{"formula": "O7Sb2Sr2", "sg": "Imma, orthorhombic", "case": "face: (1 1 0), atoms: as cut", "xc": "a search for surface states (r²SCAN)", "calculated energy range of the band gap covered by surface states [eV]": 2.30}
{"formula": "CdN2Si", "sg": "Pna21, orthorhombic", "case": "face: (1 0 0), atoms: as cut", "xc": "a search for surface states (r²SCAN)", "calculated energy range of the band gap covered by surface states [eV]": 1.69, "calculated extent of occupied surface states into the band gap [eV]": 0.78, "calculated energy depth to which empty surface states extend into the bandgap [eV]": 0.91}